r2SCAN predicts that LaAg3S3 in R-3 has a K/μ of 2.72, a longitudinal acoustic velocity of 3.89 km/s, a transverse wave speed c_T of 1.93 km/s, an average sound velocity of 2.17 km/s, a Debye temperature (Θ_D) of 227 K and a minimal lattice thermal conductivity (k_min) of 0.53 W/m·K.

r²SCAN+rVV10 predicts that Ba2Ca2Sb2O in I4/mmm has a K/μ of 1.54, a longitudinal acoustic velocity of 4.17 km/s, a transverse wave speed c_T of 2.46 km/s, an average sound velocity of 2.73 km/s, a Debye temperature (Θ_D) of 262 K and a minimal lattice thermal conductivity (k_min) of 0.52 W/m·K.

r2SCAN predicts that La3ScAl2O9 in P-3m1 has a K/μ of 1.63, a longitudinal acoustic velocity of 7.47 km/s, a transverse wave speed c_T of 4.34 km/s, an average sound velocity of 4.81 km/s, a Debye temperature (Θ_D) of 633 K and a minimal lattice thermal conductivity (k_min) of 1.8 W/m·K.

r2SCAN predicts that Zn₃Ti₂O₇ in Cmc2₁ has a K/μ of 2.22, a longitudinal acoustic velocity of 7.05 km/s, a transverse wave speed c_T of 3.74 km/s, an average sound velocity of 4.18 km/s, a Debye temperature (Θ_D) of 574 K and a minimal lattice thermal conductivity (k_min) of 1.7 W/m·K.

r2SCAN gives Mg4GeSi in R-3m a K/μ of 1.13, a longitudinal acoustic velocity of 6.96 km/s, a transverse wave speed c_T of 4.43 km/s, an average sound velocity of 4.87 km/s, a Debye temperature (Θ_D) of 523 K and a minimal lattice thermal conductivity (k_min) of 1.1 W/m·K.

r2SCAN predicts that Mg₂IrPd in P4/mmm (remark: metallic, and in good metals electrons carry most of the heat) has a K/μ of 2.02, a longitudinal acoustic velocity of 4.79 km/s, a transverse wave speed c_T of 2.62 km/s, an average sound velocity of 2.92 km/s, a Debye temperature (Θ_D) of 352 K and a minimal lattice thermal conductivity (k_min) of 0.91 W/m·K.

r2SCAN gives Ru3B in Cmcm (remark: metallic, and in good metals electrons carry most of the heat) a K/μ of 3.51, a longitudinal acoustic velocity of 6.32 km/s, a transverse wave speed c_T of 2.87 km/s, an average sound velocity of 3.24 km/s, a Debye temperature (Θ_D) of 425 K and a minimal lattice thermal conductivity (k_min) of 1.3 W/m·K.

r²SCAN+rVV10 gives ordered Y₂Te₀.₅Se₂.₅ in C2/m a K/μ of 1.75, a longitudinal acoustic velocity of 3.89 km/s, a transverse wave speed c_T of 2.22 km/s, an average sound velocity of 2.46 km/s, a Debye temperature (Θ_D) of 236 K and a minimal lattice thermal conductivity (k_min) of 0.48 W/m·K.

r²SCAN+rVV10 gives Y₃CoBi in P2₁/m (remark: metallic, and in good metals electrons carry most of the heat) a K/μ of 2.01, a longitudinal acoustic velocity of 3.93 km/s, a transverse wave speed c_T of 2.15 km/s, an average sound velocity of 2.40 km/s, a Debye temperature (Θ_D) of 241 K and a minimal lattice thermal conductivity (k_min) of 0.52 W/m·K.

r2SCAN predicts that Ti₂VGe₂ in P4/mbm (remark: metallic, and in good metals electrons carry most of the heat) has a K/μ of 1.44, a longitudinal acoustic velocity of 6.52 km/s, a transverse wave speed c_T of 3.91 km/s, an average sound velocity of 4.33 km/s, a Debye temperature (Θ_D) of 518 K and a minimal lattice thermal conductivity (k_min) of 1.3 W/m·K.

r2SCAN predicts that Ca₂LaTaO₆ in Pc has a K/μ of 2.08, a longitudinal acoustic velocity of 6.17 km/s, a transverse wave speed c_T of 3.34 km/s, an average sound velocity of 3.73 km/s, a Debye temperature (Θ_D) of 465 K and a minimal lattice thermal conductivity (k_min) of 1.3 W/m·K.

r2SCAN predicts that CuGaSeS in I212121 has a K/μ of 2.18, a longitudinal acoustic velocity of 4.97 km/s, a transverse wave speed c_T of 2.65 km/s, an average sound velocity of 2.96 km/s, a Debye temperature (Θ_D) of 324 K and a minimal lattice thermal conductivity (k_min) of 0.77 W/m·K.

r2SCAN gives CaCrNiAs2 in I-4m2 (remark: metallic, and in good metals electrons carry most of the heat) a K/μ of 2.90, a longitudinal acoustic velocity of 4.31 km/s, a transverse wave speed c_T of 2.10 km/s, an average sound velocity of 2.35 km/s, a Debye temperature (Θ_D) of 266 K and a minimal lattice thermal conductivity (k_min) of 0.68 W/m·K.

r²SCAN+rVV10 gives SrCaCu2 in R3m (remark: metallic, and in good metals electrons carry most of the heat) a K/μ of 2.28, a longitudinal acoustic velocity of 3.52 km/s, a transverse wave speed c_T of 1.85 km/s, an average sound velocity of 2.07 km/s, a Debye temperature (Θ_D) of 202 K and a minimal lattice thermal conductivity (k_min) of 0.43 W/m·K.

r2SCAN predicts that Ni₂AuZn₈ in C2/m (remark: metallic, and in good metals electrons carry most of the heat) has a K/μ of 3.45, a longitudinal acoustic velocity of 4.25 km/s, a transverse wave speed c_T of 1.94 km/s, an average sound velocity of 2.19 km/s, a Debye temperature (Θ_D) of 275 K and a minimal lattice thermal conductivity (k_min) of 0.80 W/m·K.

r2SCAN gives La5YS6 in C2/m (remark: metallic, and in good metals electrons carry most of the heat) a K/μ of 2.04, a longitudinal acoustic velocity of 5.11 km/s, a transverse wave speed c_T of 2.78 km/s, an average sound velocity of 3.10 km/s, a Debye temperature (Θ_D) of 317 K and a minimal lattice thermal conductivity (k_min) of 0.70 W/m·K.

r2SCAN gives Hf₂InSb₃ in P-4m2 (remark: metallic, and in good metals electrons carry most of the heat) a K/μ of 1.86, a longitudinal acoustic velocity of 4.08 km/s, a transverse wave speed c_T of 2.28 km/s, an average sound velocity of 2.54 km/s, a Debye temperature (Θ_D) of 264 K and a minimal lattice thermal conductivity (k_min) of 0.58 W/m·K.

r2SCAN gives Sc₂MnGeC in P4/mmm (remark: metallic, and in good metals electrons carry most of the heat) a K/μ of 1.29, a longitudinal acoustic velocity of 6.82 km/s, a transverse wave speed c_T of 4.21 km/s, an average sound velocity of 4.64 km/s, a Debye temperature (Θ_D) of 548 K and a minimal lattice thermal conductivity (k_min) of 1.3 W/m·K.

r2SCAN predicts that La₂Au₄SnSb in P-3m1 (remark: metallic, and in good metals electrons carry most of the heat) has a K/μ of 3.74, a longitudinal acoustic velocity of 3.21 km/s, a transverse wave speed c_T of 1.43 km/s, an average sound velocity of 1.61 km/s, a Debye temperature (Θ_D) of 166 K and a minimal lattice thermal conductivity (k_min) of 0.40 W/m·K.

r²SCAN+rVV10 predicts that Ba₂Zr₃S₈ in C2/m has a K/μ of 3.74, a longitudinal acoustic velocity of 4.38 km/s, a transverse wave speed c_T of 1.95 km/s, an average sound velocity of 2.20 km/s, a Debye temperature (Θ_D) of 217 K and a minimal lattice thermal conductivity (k_min) of 0.51 W/m·K.

r2SCAN gives ScIn₂Sn in P4/mmm (remark: metallic, and in good metals electrons carry most of the heat) a K/μ of 3.45, a longitudinal acoustic velocity of 3.58 km/s, a transverse wave speed c_T of 1.64 km/s, an average sound velocity of 1.84 km/s, a Debye temperature (Θ_D) of 192 K and a minimal lattice thermal conductivity (k_min) of 0.47 W/m·K.

r²SCAN+rVV10 predicts that C₁₀H₁₄Cl₂MnN₂O₂ in P-1 has a K/μ of 2.30, a longitudinal acoustic velocity of 4.18 km/s, a transverse wave speed c_T of 2.19 km/s, an average sound velocity of 2.45 km/s, a Debye temperature (Θ_D) of 339 K and a minimal lattice thermal conductivity (k_min) of 1.0 W/m·K.

r2SCAN gives Sr2AgZn4Si3 in P-4m2 (remark: metallic, and in good metals electrons carry most of the heat) a K/μ of 1.81, a longitudinal acoustic velocity of 4.78 km/s, a transverse wave speed c_T of 2.70 km/s, an average sound velocity of 3.00 km/s, a Debye temperature (Θ_D) of 333 K and a minimal lattice thermal conductivity (k_min) of 0.78 W/m·K.

r²SCAN+rVV10 gives Ba2Mg2Sb3 in C2/m a K/μ of 1.54, a longitudinal acoustic velocity of 3.84 km/s, a transverse wave speed c_T of 2.27 km/s, an average sound velocity of 2.51 km/s, a Debye temperature (Θ_D) of 231 K and a minimal lattice thermal conductivity (k_min) of 0.44 W/m·K.

r²SCAN+rVV10 gives Bi2In2Se5 in P-3m1 a K/μ of 2.09, a longitudinal acoustic velocity of 3.05 km/s, a transverse wave speed c_T of 1.65 km/s, an average sound velocity of 1.84 km/s, a Debye temperature (Θ_D) of 182 K and a minimal lattice thermal conductivity (k_min) of 0.39 W/m·K.

r2SCAN predicts that BaSr2Pd9 in R-3m (remark: metallic, and in good metals electrons carry most of the heat) has a K/μ of 2.95, a longitudinal acoustic velocity of 4.05 km/s, a transverse wave speed c_T of 1.96 km/s, an average sound velocity of 2.20 km/s, a Debye temperature (Θ_D) of 242 K and a minimal lattice thermal conductivity (k_min) of 0.61 W/m·K.

r2SCAN predicts that Dy₃NiGaS₇ in P6₃ has a K/μ of 1.78, a longitudinal acoustic velocity of 4.58 km/s, a transverse wave speed c_T of 2.60 km/s, an average sound velocity of 2.89 km/s, a Debye temperature (Θ_D) of 316 K and a minimal lattice thermal conductivity (k_min) of 0.73 W/m·K.

r2SCAN predicts that Mg₅ZrZn₆ in Cmmm (remark: metallic, and in good metals electrons carry most of the heat) has a K/μ of 2.18, a longitudinal acoustic velocity of 4.69 km/s, a transverse wave speed c_T of 2.50 km/s, an average sound velocity of 2.80 km/s, a Debye temperature (Θ_D) of 321 K and a minimal lattice thermal conductivity (k_min) of 0.80 W/m·K.

r²SCAN+rVV10 predicts that Tl₂Au₂P₂Se₆ in C2/m has a K/μ of 3.36, a longitudinal acoustic velocity of 2.43 km/s, a transverse wave speed c_T of 1.12 km/s, an average sound velocity of 1.26 km/s, a Debye temperature (Θ_D) of 127 K and a minimal lattice thermal conductivity (k_min) of 0.30 W/m·K.

r2SCAN predicts that Ba2Ga3Al5 in P-4m2 (remark: metallic, and in good metals electrons carry most of the heat) has a K/μ of 1.43, a longitudinal acoustic velocity of 4.87 km/s, a transverse wave speed c_T of 2.93 km/s, an average sound velocity of 3.24 km/s, a Debye temperature (Θ_D) of 339 K and a minimal lattice thermal conductivity (k_min) of 0.74 W/m·K.

r2SCAN gives La2MgIn2 in P4/mbm (remark: metallic, and in good metals electrons carry most of the heat) a K/μ of 1.77, a longitudinal acoustic velocity of 3.81 km/s, a transverse wave speed c_T of 2.16 km/s, an average sound velocity of 2.40 km/s, a Debye temperature (Θ_D) of 228 K and a minimal lattice thermal conductivity (k_min) of 0.46 W/m·K.

r2SCAN gives Li₃B₇O₁₂ in P-1 a K/μ of 1.67, a longitudinal acoustic velocity of 7.08 km/s, a transverse wave speed c_T of 4.08 km/s, an average sound velocity of 4.53 km/s, a Debye temperature (Θ_D) of 640 K and a minimal lattice thermal conductivity (k_min) of 1.9 W/m·K.